Within GGA-PBEsol, L10 VIr (P4/mmm) ([110]–[001] shear strain: +1.8%) is found to have a lowest zone-center optical phonon frequency (negative if imaginary) of 176.7 cm-1.
Within HISS, BaZnAg₃ (I4mm) is found to have a lowest zone-center optical phonon frequency (negative if imaginary) of 25.94 cm-1.
Within r²SCAN, CaLiP (P63/mmc) is found to have a lowest zone-center optical phonon frequency (negative if imaginary) of 109.4 cm-1.
BeGeP₂ (I4̄2d) was studied in GGA-PBEsol, where its lowest zone-center optical phonon frequency (negative if imaginary) equals 132.1 cm-1, its orientation-averaged phonon thermal conductivity at 300 K equals 55.98 W/m-K, its in-plane (⊥ c) lattice thermal conductivity at 300 K equals 55.75 W/m-K, its lattice thermal conductivity parallel to c (300 K) equals 56.44 W/m-K and its direction-averaged lattice contribution to the thermal conductivity at 300 K with every element isotopically pure equals 66.89 W/m-K.
Cu2GeTe3 (Imm2) (-2.25% uniaxial strain along [001], other dimensions held) was studied in GGA-PBEsol, where its lowest zone-center optical phonon frequency (negative if imaginary) equals 43.68 cm-1.
CaCu₄Zn₂ (I4/mmm) was studied in MACE-MPA-0 (machine-learned potential), where its lowest zone-center optical phonon frequency (negative if imaginary) equals 87.97 cm-1.
TaVIr6Al4 (I4/mmm) (+2.4% uniaxial strain along [001]) was studied in HSE06, where its lowest zone-center optical phonon frequency (negative if imaginary) equals 83.00 cm-1.
cinnabar mercury telluride ([112̄0]–[0001] shear strain: +2.4%) was studied in GGA-PBEsol, where its lowest zone-center optical phonon frequency (negative if imaginary) equals 21.68 cm-1.
Ag₂PbTiS₂Se₂ (C2) was studied in GGA-PBEsol, where its lowest zone-center optical phonon frequency (negative if imaginary) equals -35.11 cm-1.
ZnHf₄InC₂ (P6̄m2) was studied in SevenNet-0 (machine-learned potential), where its lowest zone-center optical phonon frequency (negative if imaginary) equals 33.26 cm-1.
SO₂ (sulfur dioxide) (P1) (at 0.5 GPa) was studied in r2SCAN+D3(BJ), where its lowest zone-center optical phonon frequency (negative if imaginary) equals 65.83 cm-1.